Computed values

formula	space group	method	formation energy from the elements [eV per atom]
V6NiIr	Pm-3	r2SCAN	-0.4
trigonal TiAlSi	P3_212	PBEsol	-0.4
monoclinic DyHoTm2N4	P2/m	r2SCAN	-2.1
tetragonal Y3Ru2Pt	P4/mmm	r2SCAN	-0.7